Calculated properties

Crystal & Space group & Functional & Result \\
\hline
ScZnIn & P63/mmc & r²SCAN & energy above the hull (EAH) 43 meV per atom; E_coh per atom 3.07 eV/atom; D(EF) 0.55 per eV per atom; γ_bare 3.90 mJ/(mol K²); ρ 6.30 g/cm^3 \\
orthorhombic NbPt₂ & Immm & PBEsol+DMFT & Sommerfeld parameter γ 3.882 mJ/(mol K²) \\
orthorhombic AgCu₅S₄ & Pmmn & r²SCAN & energy above the hull (EAH) 61 meV per atom; E_coh per atom 3.61 eV/atom; D(EF) 0.43 per eV per atom; γ_bare 10.1 mJ/(mol K²); ρ 5.24 g/cm^3 \\
PtGa with aluminum occupying 5 out of 12 gallium sites & - & r²SCAN & (V_compound − V_elements)/V_elements -11.1 %; heat of formation -0.857 eV/atom; energy above competing phases -0.000088 eV/atom \\